DFT results

Hg3As2I2 (space group P-1) by rVV10 (remark: doubtful: it relaxed to a cell whose proportions differ from the given one's by over 8%) -> unit-cell volume 228.9 Å³, number of atoms in the cell 7
Ca3Y2Si3O12 (space group Pnma) by DFT (r2SCAN) -> conventional cell volume 1013 Å³, number of formula units Z 4, volume per atom 12.66 Å³
RaLi3Sb2 (space group C2/m) by r2SCAN+rVV10 -> cell volume 639.1 Å³, number of formula units Z 4
WN (space group P6_3mc) by PET-OMat-S (machine-learned potential) -> unit-cell volume (Z = 2) 47.79 Å³, volume per atom 11.95 Å³
Ti2CSn MAX phase (space group P63/mmc) by DFT (r2SCAN) -> volume of the unit cell 119.0 Å³, number of atoms in the cell 8
In8Ta3Hf (space group I4/mmm) by HSE03 -> cell volume 526.4 Å³, number of formula units Z 2, volume per atom 21.93 Å³
TaGe (space group P6_3/mmc) by DFT (r2SCAN) -> unit cell volume (4 atoms) 87.46 Å³
Hf4C3N (space group Pm-3m) by DFT (r2SCAN) -> volume of the conventional unit cell (8 atoms) 97.52 Å³